{"compound": "Be2(BO3)(OH)·H2O", "space_group": "P1, No. 1", "method": "r2SCAN+rVV10 and r2SCAN", "remark": "signs depend on the cell's orientation", "piezoelectric constant e21 [C m⁻²]": 0.30, "piezoelectric constant e22 [C m⁻²]": 0.34, "piezoelectric constant e23 [C m⁻²]": 0.27, "piezoelectric constant e24 [C m⁻²]": 0.00, "piezoelectric constant e25 [C m⁻²]": 0.02, "piezoelectric constant e26 [C m⁻²]": -0.09}
{"compound": "InGaAs2(112) [zincblende (110)]/zinc orthostannate (010) [spinel (110)] interface", "method": "r2SCAN+rVV10", "work of separation [J/m2]": 1.68, "minimum atom–atom distance between film and substrate [Å]": 1.89, "interface dipole potential step ΔV [eV]": 0.254}